hexagonal Co2B [P6_222] by r²SCAN => μ_0M (r2SCAN) 1.23 T